Crystal, Symmetry, Case, Method, Result
CuHg2InSe4, Cm, "(100) surface, ending in 0.5 Hg (out of 2 Hg) over 2 Se", r²SCAN+rVV10, work function 5.52 eV
Ge3P7Se3, P21, -, r²SCAN+rVV10, calculated band gap 0.29 eV